Simulation summary

orthorhombic AuAgIn3Sn [Pmm2, No. 25]
functional: DFT-PBEsol
unit-cell volume: 142.5 Å³
number of atoms in the cell: 6

hexagonal HgBF4 [P-6m2, No. 187]
functional: DFT-r2SCAN
unit-cell volume: 200.2 Å³
number of formula units Z: 2

tetragonal CeAsO [P4/nmm, No. 129]
functional: MACE-MPA-0 (machine-learned potential)
unit-cell volume: 106.1 Å³
number of atoms in the cell: 6
volume per atom: 17.68 Å³

trigonal HfTaSSe3 [P3m1, No. 156]
functional: r²SCAN+rVV10
unit-cell volume (12 atoms): 275.9 Å³

PdSe5SF2 [P1]
functional: r²SCAN+rVV10
unit-cell volume: 195.6 Å³
number of atoms in the cell: 9

rhombohedral Bi2Te2Se [R-3m, No. 166]
functional: PBE+D3(BJ)
unit-cell volume (hexagonal axes, 15 atoms): 475.8 Å³

cubic FeIn4 [Im-3m, No. 229]
functional: DFT-HSE06
unit-cell volume: 225.8 Å³
number of atoms in the cell: 10

monoclinic Cd3Sn3BiAs2Sb3 [Cm, No. 8]
functional: GAM
unit-cell volume: 882.1 Å³
number of formula units Z: 2

tetragonal Na2NiH4 [I4/mmm, No. 139]
functional: DFT-PBEsol
unit-cell volume: 134.5 Å³
number of atoms in the cell: 14
volume per atom: 9.610 Å³

orthorhombic CsAgNd2Te4 [Cmcm, No. 63]
functional: DFT-PBE
unit-cell volume: 1185 Å³
number of formula units Z: 4

orthorhombic GaAlO3 [Pna21, No. 33]
functional: DFT-r2SCAN
unit-cell volume (Z = 8): 380.4 Å³
volume per atom: 9.510 Å³

trigonal SrMgNi2Si2 [P-3m1, No. 164]
functional: SevenNet-0 (machine-learned potential)
unit-cell volume: 105.1 Å³
number of formula units Z: 1

NaAl2F7 [Imma]
functional: DFT-r2SCAN
unit-cell volume: 480.4 Å³
number of atoms in the cell: 40
volume per atom: 12.01 Å³

triclinic GaS2 [P-1, No. 2]
functional: HSE06+D3
unit-cell volume: 127.4 Å³
number of atoms in the cell: 6

La2GaSi2 [P4/mbm]
functional: HISS
unit-cell volume (Z = 2): 241.2 Å³

tetragonal La3Mg2Ag [P4/mmm, No. 123]
functional: DFT-r2SCAN
unit-cell volume: 180.9 Å³
number of formula units Z: 1

tetragonal ThAsSe [P4/nmm, No. 129]
functional: DFT-r2SCAN
unit-cell volume (6 atoms): 146.6 Å³

Mg3PdAl3Ge2 [P-62m]
functional: DFT-r2SCAN
unit-cell volume (9 atoms): 157.7 Å³

monoclinic Sr15HgSn8O32 [Pm, No. 6]
functional: r²SCANh
unit-cell volume (56 atoms): 825.4 Å³

rhombohedral Hf3O [R-3c, No. 167]
functional: HISS
unit-cell volume (hexagonal axes): 412.7 Å³
number of atoms in the cell: 24

hexagonal Hf5Ge3 [P63/mcm, No. 193]
functional: DFT-PBEsol
unit-cell volume (Z = 2): 297.1 Å³

Al4Pb [I4/m]
functional: SOGGA
unit-cell volume: 193.5 Å³
number of formula units Z: 2

trigonal YIn5N6 [P-3m1, No. 164]
functional: DFT (LDA)
unit-cell volume (Z = 1): 152.2 Å³
volume per atom: 12.68 Å³

YRhTe [F-43m]
functional: DFT-PBEsol
unit-cell volume: 267.8 Å³
number of atoms in the cell: 12